Calculated properties

When Ba6SiGeO2 (I-42m) (+3% uniaxial strain along [110]) is calculated with PET-OMat-S (machine-learned potential), the volume per atom is 32.4 Å3/atom.